Computed values

Formula  Space group  Method  Remark  Result
Ba2Sr2PBr5  Immm  HSE06  doubtful: two programs disagree under PBEsol  conventional cell volume (20 atoms) 732.4 Å³; volume per atom 36.62 Å³
NbPt6Zn  Cmmm  r2SCAN  -  conventional cell volume (Z = 6) 731.5 Å³
magnesium phosphide  P42/nmc  r2SCAN+rVV10  -  conventional cell volume (40 atoms) 865.6 Å³
ordered Sc0.6Ga0.4N  C2/m  LDA  -  conventional cell volume 206.4 Å³; number of atoms in the cell 20
GdBi15Te15Se16S  P1  r2SCAN+rVV10  -  conventional cell volume 1495 Å³; number of formula units Z 1
CoSCl  C2/m  r2SCAN+rVV10  -  conventional cell volume 210.6 Å³; number of atoms in the cell 12
Na2Li  P-3m1  PET-MAD-S 1.6 (machine-learned potential)  -  conventional cell volume (6 atoms) 195.3 Å³
pyrite-type manganese disulfide  -  r2SCAN  -  conventional cell volume 222.1 Å³; number of formula units Z 4